First-principles data

According to GGA-PBEsol, FePt2Ni (No. 123) (+6.75% shear strain between [110] and [001]) has a near-Fermi-level density of states (DOS, window half-width ≈ 0.2 eV) of 0.866 states/eV per atom, a mean Fermi velocity ⟨vF⟩ of 3.331 10⁵ m/s, an electron spin polarization in an energy window around EF of -50.56 %, a highest spin magnetic moment among all atomic sites of 3.161 Bohr magnetons, an E_strain of 24.92 meV per atom and a τ of 8.937 GPa. At the AM05 level, Sc2TiB6 (No. 191) shows a near-Fermi-level density of states (DOS, window half-width ≈ 0.2 eV) of 0.276 states/eV per atom. At the DFT-LDA level, Ti5IrGa2 (No. 139) shows a near-Fermi-level density of states (DOS, window half-width ≈ 0.2 eV) of 0.699 states/eV per atom. According to GGA-PBEsol, Ba2FeO2F2 (No. 139) (on the lattice of Sr2FeO2F2) has a near-Fermi-level density of states (DOS, window half-width ≈ 0.2 eV) of 0.319 states/eV per atom, an electron spin polarization in an energy window around EF of -69.94 % and a highest spin magnetic moment among all atomic sites of 2.633 Bohr magnetons. At the r2SCAN meta-GGA level, KPrS2 (No. 166) (remark: doubtful: the cells may be in different spin or electronic states, so their differences needn't come from the stated change) shows a near-Fermi-level density of states (DOS, window half-width ≈ 0.2 eV) of 2.107 states/eV per atom and a mean Fermi velocity ⟨vF⟩ of 0.436 10⁵ m/s. According to GGA-PBEsol, Mg3ZnAg2 (No. 123) has a near-Fermi-level density of states (DOS, window half-width ≈ 0.2 eV) of 0.301 states/eV per atom, an elastic stiffness constant C11 of 58.65 GPa, an elastic stiffness constant C12 of 81.69 GPa, an elastic stiffness constant C13 of 58.82 GPa, an elastic stiffness constant C33 of 79.07 GPa and an elastic stiffness constant C44 of 57.77 GPa. According to GGA-PBEsol, Mg2Sc6BO (No. 225) (remark: doubtful: the average over energy may be far from the value at the Fermi level itself, and can even change the other way) has a near-Fermi-level density of states (DOS, window half-width ≈ 0.2 eV) of 1.301 states/eV per atom. At the SCAN level, HfZrNi4Si4 (No. 65) shows a near-Fermi-level density of states (DOS, window half-width ≈ 0.2 eV) of 0.560 states/eV per atom. At the HISS level, Pd5Pt (No. 123) (on the lattice of Pd5Ni) shows a near-Fermi-level density of states (DOS, window half-width ≈ 0.2 eV) of 1.126 states/eV per atom. According to GGA-PBEsol, Hf2GaN (No. 194) has a near-Fermi-level density of states (DOS, window half-width ≈ 0.2 eV) of 0.296 states/eV per atom, a G_Hill of 106.6 GPa, an E_Hill of 264.8 GPa, an elastic stiffness constant C11 of 308.7 GPa, an elastic stiffness constant C12 of 94.70 GPa and an elastic stiffness constant C13 of 115.4 GPa. According to vdW-DF3-opt2, W3Co2Al3 (No. 189) has a near-Fermi-level density of states (DOS, window half-width ≈ 0.2 eV) of 0.665 states/eV per atom. According to GGA-PBEsol, Hf6PtAl2 (No. 189) (-3% biaxial strain in the (11-20) plane) has a near-Fermi-level density of states (DOS, window half-width ≈ 0.2 eV) of 0.834 states/eV per atom, an E_strain of 26.11 meV per atom and a mean in-plane stress σ∥ (positive = tensile) of -7.277 GPa. According to HSE06 hybrid DFT, Ti2Nb2C3N(11-20) surface (No. 166) (7.7 Å film) has a near-Fermi-level density of states (DOS, window half-width ≈ 0.2 eV) of 0.246 states/eV per atom. According to DFT-LDA, Cd4S3Se (No. 139) (+1% uniaxial strain along [100]) has a near-Fermi-level density of states (DOS, window half-width ≈ 0.2 eV) of 0.230 states/eV per atom. According to OFR2, Lu3PbC (Pm-3m) (on the lattice of Lu3SnC) has a near-Fermi-level density of states (DOS, window half-width ≈ 0.2 eV) of 0.415 states/eV per atom. According to r2SCAN+rVV10, cubic perovskite BaMoO3 (No. 221) has a near-Fermi-level density of states (DOS, window half-width ≈ 0.2 eV) of 0.377 states/eV per atom. At the DFT-LDA level, HfZrSn (I4mm) (on the lattice of HfNbSn) shows a near-Fermi-level density of states (DOS, window half-width ≈ 0.2 eV) of 0.728 states/eV per atom and a mean Fermi velocity ⟨vF⟩ of 3.132 10⁵ m/s. According to SG4, SrMgPdSi2 (No. 119) has a near-Fermi-level density of states (DOS, window half-width ≈ 0.2 eV) of 0.316 states/eV per atom. According to GGA-PBEsol, AgCu2GaTe4 (No. 121) (+1% biaxial strain in the (001) plane) has a near-Fermi-level density of states (DOS, window half-width ≈ 0.2 eV) of 0.571 states/eV per atom, an E_strain of 0.596 meV per atom and a mean in-plane stress σ∥ (positive = tensile) of 0.459 GPa. At the DFT-LDA level, In4SSeTe4 (No. 6) (on the lattice of Sb4SSeTe4) shows a near-Fermi-level density of states (DOS, window half-width ≈ 0.2 eV) of 0.245 states/eV per atom. According to HISS, LaYPt2 (No. 38) (+0.8% biaxial strain in the (001) plane) has a near-Fermi-level density of states (DOS, window half-width ≈ 0.2 eV) of 0.525 states/eV per atom, a mean Fermi velocity ⟨vF⟩ of 5.607 10⁵ m/s, an E_strain of 1.230 meV per atom and a mean in-plane stress σ∥ (positive = tensile) of 1.030 GPa. At the GGA-PBEsol level, Ta2Co (No. 140) (+1% biaxial strain in the (110) plane) (remark: doubtful: the average over energy may be far from the value at the Fermi level itself, and can even change the other way) shows a near-Fermi-level density of states (DOS, window half-width ≈ 0.2 eV) of 0.848 states/eV per atom. According to GGA-PBEsol, TiTaMo4 (No. 65) has a near-Fermi-level density of states (DOS, window half-width ≈ 0.2 eV) of 0.574 states/eV per atom, a G_Hill of 109.9 GPa, an E_Hill of 285.6 GPa, a Poisson's ratio νH in the Hill approximation of 0.299, a longitudinal acoustic velocity (polycrystalline average) of 5.952 km s⁻¹ and a speed of sound (shear waves, polycrystal) of 3.185 km s⁻¹. According to r2SCAN meta-GGA, HfRh5 (No. 65) (+0.5% biaxial strain in the (001) plane) has a near-Fermi-level density of states (DOS, window half-width ≈ 0.2 eV) of 1.097 states/eV per atom, an E_strain of 0.854 meV per atom and a mean in-plane stress σ∥ (positive = tensile) of 1.786 GPa.